First-principles data

| crystal | space group | functional | result |
|---|---|---|---|
| RbIBrF | No. 160 | r²SCAN+rVV10 | energy above the hull (EAH) 79 meV per atom; crystal binding energy relative to isolated atoms 2.66 eV/atom; D_calc 3.60 g/cm3; formation energy with SOC -1.494 eV/atom |
| BiCoP2O8 | No. 164 | r²SCAN+U | energy above the hull (EAH) 103 meV per atom; D_calc 5.12 g/cm3; formation energy with SOC -1.920 eV/atom |